Compound & Space group & Case & Functional & Surface energy of the most stable (210) termination [J/m^2] \\
\hline
scandium palladium silicide (ScPdSi) & Pnma & face: (2 1 0) & r2SCAN+rVV10 & 1.79 \\